Simulation summary

We ran r²SCAN+rVV10 on orthorhombic CsNa2Au3S3 [Pmma, no. 51] and found that its ρ is 6.14 g/cm³ and its E_compound − E_competing phases is 17 meV/atom.
When tetragonal LiPN2 [I-42d, no. 122] (at p = 5 GPa) is calculated with PBEsol+D3, the m_h* (harmonic average over directions) is 1.201 m_0.
When molybdenite (molybdenum(IV) sulfide) [P63/mmc, no. 194] is calculated with r²SCAN+rVV10, the theoretical lowest direct bandgap is 1.74 eV.
When trigonal MgTiS2Cl2 [P-3m1, no. 164] is calculated with HSEsol, the atomic volume is 21.6 Å³ per atom.